Simulation summary

Crystal; Symmetry; Theory; Magnetic moment per formula unit [μB]
Fe2VO5F; Cc; r2SCAN+U; 0.00